First-principles data

When Si3 Y4 [I4̄3d] is calculated with DFT (r2SCAN), the conventional cell volume (Z = 4) is 680.1 Å³.